Computed values

At the r2SCAN+rVV10 level, Ba2YS3 (C2/m) shows an E_hull of 37 meV per atom, a cohesive energy per atom of 5.37 eV/atom, a total DOS at the Fermi energy of 0.30 per eV per atom, an unenhanced Sommerfeld coefficient γ of 4.20 mJ/(mol K²) and a mass density of 4.59 g/cm3.
At the r2SCAN+rVV10 level, Tl4N2Br5 (C2/m) shows an E_hull of 65 meV per atom, a cohesive energy per atom of 3.07 eV/atom, a total DOS at the Fermi energy of 0.29 per eV per atom, an unenhanced Sommerfeld coefficient γ of 7.6 mJ/(mol K²), a mass density of 6.43 g/cm3 and a formation enthalpy with spin-orbit coupling of -0.608 eV/atom.
At the DFT-r2SCAN level, Ca2Cu2Ag intermetallic (C2/c) shows an E_hull of 42 meV per atom, a cohesive energy per atom of 3.11 eV/atom, a total DOS at the Fermi energy of 0.39 per eV per atom, an unenhanced Sommerfeld coefficient γ of 4.60 mJ/(mol K²) and a mass density of 4.94 g/cm3.
According to DFT-r2SCAN, LaIrAuGa2 (P4/nmm) has an E_hull of 27 meV per atom, a cohesive energy per atom of 4.80 eV/atom, a total DOS at the Fermi energy of 0.64 per eV per atom, an unenhanced Sommerfeld coefficient γ of 7.60 mJ/(mol K²), a mass density of 11.12 g/cm3 and a formation enthalpy with spin-orbit coupling of -0.773 eV/atom.
According to r2SCAN+rVV10, Sn6TeSe5 (C2/m) has an E_hull of 44 meV per atom, a cohesive energy per atom of 3.47 eV/atom, a total DOS at the Fermi energy of 0.002 per eV per atom, an unenhanced Sommerfeld coefficient γ of 0.06 mJ/(mol K²), a mass density of 6.20 g/cm3 and a formation enthalpy with spin-orbit coupling of -0.392 eV/atom.
According to DFT-r2SCAN, CaYCuZn intermetallic (P4mm) has an E_hull of 46 meV per atom, a cohesive energy per atom of 3.11 eV/atom, a total DOS at the Fermi energy of 0.58 per eV per atom, an unenhanced Sommerfeld coefficient γ of 5.48 mJ/(mol K²) and a mass density of 4.76 g/cm3.
At the DFT-r2SCAN level, CoNi12Rh3 intermetallic (P4/mmm) shows an E_hull of 17 meV per atom, a cohesive energy per atom of 4.79 eV/atom, a total DOS at the Fermi energy of 1.04 per eV per atom, an unenhanced Sommerfeld coefficient γ of 39.4 mJ/(mol K²) and a mass density of 9.83 g/cm3.
According to DFT-r2SCAN, Ta4Ni4Ir5 (I4/m) has an E_hull of 76 meV per atom, a cohesive energy per atom of 7.12 eV/atom, a total DOS at the Fermi energy of 0.48 per eV per atom, an unenhanced Sommerfeld coefficient γ of 14.6 mJ/(mol K²), a mass density of 17.2 g/cm3 and a formation enthalpy with spin-orbit coupling of -0.503 eV/atom.